First-principles data

compound	space group	functional	result
MgCd₂HgS₄	I-42m	PET-OMat-S (machine-learned potential)	cell volume V 408.4 Å³; number of formula units Z 2
rock-salt ZnO	Fm-3m	r2SCAN meta-GGA	volume of the unit cell 77.72 Å³; number of atoms in the cell 8
Ce₁₅B₈N₂₅	R-3c	HSE06+D3	conventional cell volume (hexagonal axes, 288 atoms) 3545 Å³
Ba2SrRuSb2O6	P-3m1	MACE-MPA-0 (machine-learned potential)	unit cell volume 209.1 Å³; number of atoms in the cell 12
Y₃RhAl₅	P-62m	r2SCAN meta-GGA	unit cell volume 184.6 Å³; number of formula units Z 1; volume per atom 20.51 Å³
NaAuCl2	I4/mcm	r2SCAN meta-GGA	cell volume V 397.3 Å³; number of atoms in the cell 16
Ir₃Cu₅	P4₁32	r2SCAN meta-GGA	cell volume (Z = 4) 406.7 Å³
WRu	R3	r2SCAN meta-GGA	cell volume V (hexagonal axes) 359.2 Å³; number of formula units Z 12; volume per atom 14.97 Å³